Computed values

At the r2SCAN meta-GGA level, YOBr (R-3m) shows a volume per atom of 22 Å^3/atom. At the HSE06 hybrid DFT level, KBeMnF6 (C2/c) shows a volume per atom of 14 Å^3/atom.